Computed values

Os2IrSbTe5 [Pnma] by r2SCAN → unit cell volume (36 atoms) 851.0 Å³